trigonal Cd2HgSeTe2 (P3m1, trigonal) was studied in PBEsol, where its volume of the conventional unit cell equals 194.1 Å³ and its number of formula units Z equals 1.